zircon lutetium orthovanadate | PET-OMAD-S+D3(BJ) (machine-learned potential) | unit cell volume 302.0 Å³ | number of atoms in the cell 24
rhombohedral BiBa₂SbO₆ | DFT (LDA) | unit cell volume (hexagonal axes) 453.0 Å³ | number of formula units Z 3
VTa₂N₃ in #174 | DFT (r2SCAN) | unit cell volume (6 atoms) 64.29 Å³
VNbMn₂O₇ in #46 | PBE+U | unit cell volume (Z = 4) 531.1 Å³
wurtzite zinc telluride | PET-OMat-S (machine-learned potential) | unit cell volume (Z = 2) 118.3 Å³ | volume per atom 29.57 Å³
γ''-Ni₃Nb | DFT (PBEsol) | unit cell volume 95.32 Å³ | number of formula units Z 2
Al₈NAs₄Sb₃ in #156 | PET-OMat-S (machine-learned potential) | unit cell volume 386.2 Å³ | number of atoms in the cell 16 | volume per atom 24.13 Å³
Ag₂LiCsBr₄ in #23 | DFT (PBEsol) | unit cell volume 496.3 Å³ | number of formula units Z 2